compound	space group	system	method	remark	result
ScHf2NbCo8	R3m	-	r2SCAN	-	magnetisation 0.62 T; spin polarisation at Fermi level 18 %
SnMoS4	Amm2	-	rVV10	-	formation energy -0.4 eV per atom
TaVC₂	R3̄m, no. 166	-	r2SCAN	-	quadrupole coupling size (V) 0.915 MHz; highest NQR line (V) 0.186 MHz; field gradient Vzz (C) 0.12 ×10²¹ V/m²; field gradient's asymmetry (C) 0.21
CrNb₃Se₆	P6₃22, no. 182	-	r2SCAN	metallic, and in good metals electrons carry most of the heat	bulk over shear modulus 1.26; longitudinal sound speed 4.74 km/s; transverse sound speed 2.94 km/s; mean sound speed 3.24 km/s; Debye temperature 354 K; minimum lattice thermal conductivity 0.79 W/(m K)
Fe₆Zn₂C	P4/mmm, no. 123	-	r2SCAN	-	reflectance (450 nm) 49 %; reflectance (550 nm) 52 %; reflectance (633 nm) 60 %; reflectance (650 nm) 61 %
Sc4MnAl3	Pmmm	-	r2SCAN	-	field gradient Vzz (Mn) -1.48 ×10²¹ V/m²; field gradient's asymmetry (Mn) 0.11; quadrupole coupling size (Mn) 11.8 MHz; highest NQR line (Mn) 3.54 MHz
Zn2SnO4	Cmmm	F on O's site, site 4j at 0 0.28 0.5	HSE06	-	transition level above valence band (+1/0) 2.47 eV; transition level below conduction band (+1/0) 0.01 eV
ZrOTe	P4/nmm, no. 129	evaluated at temperature T = 600 K	r2SCAN+rVV10	-	lattice thermal conductivity within one 100 nm grain (a) 4.9 W/(m K); lattice thermal conductivity within one 100 nm grain (b) 4.9 W/(m K); lattice thermal conductivity within one 100 nm grain (c) 0.43 W/(m K)
CuPt₃O₈	R3̄m, no. 166	-	r2SCAN+U+rVV10	-	states at the Fermi level 0.010 per eV per atom
Sr₂BiV₃O₁₁	P1̄, no. 2	Mn replacing vanadium (Mn_V), Wyck. 2i, x/a = 0.14, y/b = 0.11, z/c = 0.84	HSE06	-	transition level above valence band (+2/+1) 0.38 eV; transition level below conduction band (+2/+1) 3.66 eV; transition level above valence band (+1/0) 1.04 eV; transition level below conduction band (+1/0) 3.01 eV; transition level above valence band (0/-1) 2.46 eV; transition level below conduction band (0/-1) 1.59 eV
AgBiF₄	P4/mmm, no. 123	-	r2SCAN	-	bulk modulus 81 GPa
Ba2CaTeO6	Fm-3m	at 600 K	r2SCAN	-	lattice thermal conductivity 1.5 W/(m K); isotopically pure lattice thermal conductivity 1.5 W/(m K); lattice thermal conductivity in 100 nm grains 1.4 W/(m K); lattice thermal diffusivity 0.58 mm²/s; isochoric heat capacity 2.61 MJ/(m³ K); heat capacity weighted anharmonic linewidth percent of frequency 7.3